We ran r²SCAN+rVV10 on NiCo6FeTh8Sb8 (space group F-43m) and found that its conventional cell volume (96 atoms) is 2182 Å³. We ran vdW-DF-cx on ordered Sn0.5Ge0.5I2 (space group P2/m) and found that its unit cell volume is 224.2 Å³ and its number of atoms in the cell is 6. When SnAgAs (space group P42/mmc) is calculated with PET-OMAD-S (machine-learned potential), the unit cell volume (Z = 2) is 151.7 Å³. We ran GGA-PBEsol on AlNaSi3 (space group I4mm) and found that its unit cell volume is 190.4 Å³, its number of atoms in the cell is 10 and its volume per atom is 19.04 Å³.